First-principles data

PdS₂O₇ (palladium(II) disulfate) (space group P4̄n2) by vdW-DF-cx -> magnetic moment 0.00 μB per formula unit
NbN (space group P-62m) by DFT (r2SCAN) -> magnetic moment 0.00 μB per formula unit
In₂SbAs (space group P4̄m2) by DFT (r2SCAN) -> magnetic moment 0.00 μB per formula unit
Rb₂AgH₃ (space group P2₁/c) by DFT (r2SCAN) -> magnetic moment 0.00 μB per formula unit
Ir2NbVO8 (space group Pmmm) by DFT (LDA) (remark: another spin order may be lower) -> magnetic moment 0.63 μB per formula unit
Tl₂InGaTe₄ (space group C2/c) by r2SCAN+rVV10 -> magnetic moment 0.00 μB per formula unit
Pt₇Ag (space group Fm3̄m) by DFT (PBE) -> magnetic moment 0.00 μB per formula unit
Pt₃In₂Sb (space group C2/c) by r2SCAN+rVV10 -> magnetic moment 0.00 μB per formula unit
Ca2Mg2ZrN4 (space group R-3m) by DFT (PBEsol) -> magnetic moment 0.00 μB per formula unit
Na2RuO3 (space group C2/m) by DFT (PBE) (remark: other calculations of this phase find no net moment) -> magnetic moment 2.00 μB per formula unit
Nb₂TiVO₈ (space group Pmmm) by DFT (LDA) (remark: another spin order may be lower) -> magnetic moment 2.15 μB per formula unit
Zn₂SiS₄ (space group Pc) by DFT (PBE) -> magnetic moment 0.00 μB per formula unit
K₂Hg₃O₄ (space group C2/m) by DFT (r2SCAN) -> magnetic moment 0.00 μB per formula unit
CdMnTe₂ (space group Pmmm) by PW91 -> magnetic moment 0.00 μB per formula unit
NaMn2Cd2P3 (space group R3m) by r2SCAN+rVV10 -> magnetic moment 0.00 μB per formula unit